DFT results

TiPt4Al3 (space group I4/mmm) was studied in DFT (PBEsol), where its lowest optical phonon frequency at Γ (imaginary shown as negative) equals 16.93 cm⁻¹.